Computed values

Q: What does r2SCAN+rVV10 give for hexagonal MgMoN2(0001)/hexagonal ZnO(11-20)?
A: The W_sep is 2.08 J/m2 and the minimum distance across the interface d_min is 1.93 Å.

Q: What does r²SCAN give for Mn2InB2 [Cmmm]?
A: The wavenumber of the lowest-lying optical phonon at the Brillouin zone centre (negative if imaginary) is 92.78 1/cm.

Task: estimate the PET-MAD-S 1.6+D3(BJ) (machine-learned potential) result for TiSnPtS6 [P3m1, trigonal] (+3.6% shear strain between [1-100] and [11-20]) (remark: without LO-TO splitting).
Answer: highest phonon wavenumber at q = 0 (without LO–TO splitting) 384 1/cm

Task: estimate the r²SCAN result for ZrCo5B2 [Immm, orthorhombic].
Answer: volume per atom 10.6 Å³ per atom

Task: estimate the r2SCAN+rVV10 result for KYGeS3 [P21/m, monoclinic].
Answer: mean atoms-in-molecules (AIM) basin volume for K 21.4 Å³, mean atoms-in-molecules (AIM) basin volume for Y 14.2 Å³, mean atoms-in-molecules (AIM) basin volume for Ge 17.8 Å³ and mean atoms-in-molecules (AIM) basin volume for S 33.0 Å³

Task: estimate the r²SCAN result for YNbN2 [P-6m2, hexagonal].
Answer: formation enthalpy -1.54 eV/atom

Task: estimate the r²SCAN result for Ca3Ag2Zn2P4 [P-3m1, trigonal].
Answer: incompressibility 70 GPa

Task: estimate the r2SCAN with spin–orbit coupling result for iron diantimonide [I4/mcm, tetragonal].
Answer: spin contribution to the magnetization 0.50 T

Q: What does MACE-MPA-0+D3(BJ) (machine-learned potential) give for a free-standing 2D crystal of Ag2CdP2S6 [C2/c, monoclinic] (1 layer)?
A: The cleaving energy is 0.44 J/m2.

Task: estimate the r²SCAN result for Ta2RhAu [Pmmm, orthorhombic].
Answer: ρλ along the worst axis 9.45 ×10⁻¹⁶ Ω m²

Task: estimate the GGA-PBEsol result for sodium manganese dioxide [P2/c, monoclinic] (+1.5% uniaxial strain along [001], other dimensions held).
Answer: nearest-neighbor distance averaged over all atoms 2.016 Å, shortest Mn–neighbor distance in the first coordination shell 1.907 Å and largest Mn–ligand distance in the first coordination shell 1.921 Å

Task: estimate the r2SCAN+rVV10 result for hexagonal MoP(10-11)/tetragonal MoSi2(101).
Answer: W_sep 3.87 J/m2, minimum distance across the interface d_min 2.45 Å and contact potential difference V_CPD -0.648 eV

Task: estimate the HSE result for KFe(CO)3(CN)3 [R-3, rhombohedral].
Answer: calculated smallest valence-to-conduction band separation at the same k-point 5.91 eV and calculated electronic band gap E_g with SOC included 5.90 eV

Q: What does r2SCAN with spin–orbit coupling give for Li2YBiTe4 [P2/m, monoclinic]?
A: The energy separation of the spin-split valence bands is 0.00 meV, the spin-splitting parameter α of the valence band is 0.00 eV Å, the energy separation of the spin-split conduction bands is 0.00 meV and the CB spin-splitting coefficient α is 0.00 eV Å.

Q: What does r2SCAN+SOC give for a neutral Zr vacancy in ZrTiFe2 [P4/mmm] (32-atom cell) (remark: doubtful: the average over energy may be far from the value at the Fermi level itself, and can even change the other way)?
A: The DOS within ~0.4 eV of E_F is 0.489 states/eV per atom.

Q: What does r²SCAN give for a Zr2V3Ru(10-13) slab [P63/mmc, hexagonal]?
A: The specific surface energy is 2.41 J/m2.